When Hf4S3Se2Te3 in P3m1, trigonal is calculated with SCAN+rVV10, the volume of the unit cell (12 atoms) is 308.9 Å³ and the volume per atom is 25.75 Å³.
We ran SevenNet-l3i5 (machine-learned potential) on USTe in P4/nmm, tetragonal and found that its volume of the unit cell (6 atoms) is 153.8 Å³ and its volume per atom is 25.64 Å³.